DFT results

B2 YCu was studied in PBEsol, where its mean linear thermal expansion coefficient at 300 K equals 12.95 10⁻⁶/K, its mean Grüneisen parameter at 300 K equals 1.467, its heat capacity at constant pressure at 300 K equals 50.36 J/(mol K) and its entropy at 298.15 K equals 86.12 J/(mol K).
Within PET-OMAD-S (machine-learned potential), Ba3SrCl8 [Pm-3m, No. 221] is found to have a mean linear thermal expansion coefficient at 300 K of 22.91 10⁻⁶/K, a mean Grüneisen parameter at 300 K of 1.709, a heat capacity at constant pressure at 300 K of 300.5 J/(mol K) and an entropy at 298.15 K of 497.6 J/(mol K).
Within PET-OMAD-S (machine-learned potential), Co2ZrSi2 [I4/mmm, No. 139] (at 5 GPa) is found to have a lowest optical phonon at the zone centre (negative if imaginary) of 180.9 cm⁻¹, a mean linear thermal expansion coefficient at 300 K of 7.629 10⁻⁶/K, a mean Grüneisen parameter at 300 K of 1.735, a heat capacity at constant pressure at 300 K of 105.90 J/(mol K) and an entropy at 298.15 K of 109.10 J/(mol K).
Within PBEsol, KSnP [P6_3mc, No. 186] is found to have an entropy at 298.15 K of 113.22 J/(mol K).
Experimentally, SnO2 (P42/mnm) has a linear thermal expansion coefficient of 3.4 10⁻⁶/K (300 K, average over axes), a Grüneisen parameter of 0.88, a heat capacity of 52.6 J/(mol K) (cassiterite, 298.15 K) and a standard entropy of 49.04 J/(mol K) (cassiterite, 298 K). Within PET-OMAD-S (machine-learned potential), rutile tin(IV) oxide (SnO2) is found to have a mean linear thermal expansion coefficient at 300 K of 4.042 10⁻⁶/K, a mean Grüneisen parameter at 300 K of 0.842, a heat capacity at constant pressure at 300 K of 56.88 J/(mol K) and an entropy at 298.15 K of 55.95 J/(mol K).
Within PBEsol, TlYS2 [R-3m, No. 166] is found to have an entropy at 298.15 K of 155.04 J/(mol K).
LiZnP [F-43m] (at 6 GPa) was studied in PBEsol, where its lowest optical phonon at the zone centre (negative if imaginary) equals 268.4 cm⁻¹, its mean linear thermal expansion coefficient at 300 K equals 10.54 10⁻⁶/K, its mean Grüneisen parameter at 300 K equals 1.221, its heat capacity at constant pressure at 300 K equals 63.78 J/(mol K) and its entropy at 298.15 K equals 67.50 J/(mol K).
In the lab, KCl (Fm-3m) shows a linear thermal expansion coefficient of 38 10⁻⁶/K (rock-salt), a Grüneisen parameter of 1.49 (thermal expansion), a heat capacity of 51.3 J/(mol K) (298 K) and a standard entropy of 82.68 J/(mol K) (298 K). rock-salt muriate of potash (KCl) was studied in PBEsol, where its mean linear thermal expansion coefficient at 300 K equals 36.51 10⁻⁶/K, its mean Grüneisen parameter at 300 K equals 1.566, its heat capacity at constant pressure at 300 K equals 51.02 J/(mol K) and its entropy at 298.15 K equals 82.34 J/(mol K).
AlVO4 [Cmcm] was studied in PBEsol, harmonic, where its ratio of the lowest phonon gap's upper edge to its lower (1 if there is no gap) by PBEsol equals 1.1, its zero-point energy by PBEsol equals 83.5 meV per atom and its vibrational entropy at 298 K by PBEsol equals 86.4 J/(mol K).
LiErSe2 [R-3m] was studied in PBEsol, harmonic, where its ratio of the lowest phonon gap's upper edge to its lower (1 if there is no gap) by PBEsol equals 1.07, its zero-point energy by PBEsol equals 26.8 meV per atom, its vibrational entropy at 298 K by PBEsol equals 147.6 J/(mol K) and its harmonic heat capacity at 298 K by PBEsol equals 95.2 J/(mol K).
Sr2GaSbO6 [R-3, No. 148] was studied in r2SCAN, harmonic, where its ratio of the lowest phonon gap's upper edge to its lower (1 if there is no gap) by r2SCAN equals 1.09, its zero-point energy by r2SCAN equals 59.4 meV per atom, its vibrational entropy at 298 K by r2SCAN equals 219 J/(mol K) and its harmonic heat capacity at 298 K by r2SCAN equals 200 J/(mol K).
Mg3Ru2 [P4_132, No. 213] was studied in PBEsol, quasi-harmonic to first order, at constant pressure, with the electrons' part, if any, where its heat capacity at constant pressure at 300 K by PBEsol equals 117.0 J/(mol K).